Computed values

GGA-PBEsol run on double perovskite Ba2CoWO6 finished: volume of the unit cell = 516.1 Å³, number of formula units Z = 4
r²SCAN run on orthorhombic KNiSb in Pnma finished: volume of the conventional unit cell (12 atoms) = 339.2 Å³
optB88-vdW run on Pb3Zn2SeTe4 in R3m finished: unit cell volume (hexagonal axes, Z = 3) = 1098 Å³
SG4 run on monoclinic Pd6Pt in C2/m finished: volume of the unit cell (14 atoms) = 203.8 Å³
PBE+rVV10L run on cubic CSiO4 in F-43m finished: cell volume = 324.0 Å³, number of formula units Z = 4, volume per atom = 13.50 Å³
LAK run on hexagonal SrNiP in P-6m2 finished: unit cell volume (Z = 1) = 61.56 Å³
GGA-PBEsol run on SrSi2 in R-3m finished: conventional cell volume (hexagonal axes) = 218.7 Å³, number of formula units Z = 3, volume per atom = 24.30 Å³
GGA-PBE run on rhombohedral Co3CuBi8 in R-3 finished: unit-cell volume (hexagonal axes) = 862.9 Å³, number of atoms in the cell = 36, volume per atom = 23.97 Å³
r²SCAN run on ScRh3H2 in R3m finished: volume of the conventional unit cell (hexagonal axes) = 197.5 Å³, number of atoms in the cell = 18
r²SCAN run on NiZnAs in Pnma finished: unit-cell volume (12 atoms) = 174.0 Å³
GGA-PBEsol run on WC-type molybdenum monocarbide finished: unit cell volume = 20.31 Å³, number of formula units Z = 1, volume per atom = 10.15 Å³
SCAN+rVV10 run on tetragonal Mg2Y in I4/mmm finished: unit cell volume = 154.1 Å³, number of formula units Z = 2, volume per atom = 25.69 Å³
r2SCAN+rVV10 run on Au2NiIn in I-4m2 finished: unit cell volume = 129.3 Å³, number of formula units Z = 2, volume per atom = 16.17 Å³
GGA-PBEsol run on monoclinic Ta2VCo2Ni in C2/m finished: unit cell volume = 153.9 Å³, number of formula units Z = 2, volume per atom = 12.83 Å³
r²SCAN run on Ti6Pb2O in P-3m1 finished: unit-cell volume = 149.5 Å³, number of formula units Z = 1
r²SCAN run on orthorhombic Ti2N2O in Cmc2_1 finished: cell volume V = 328.6 Å³, number of formula units Z = 4, volume per atom = 16.43 Å³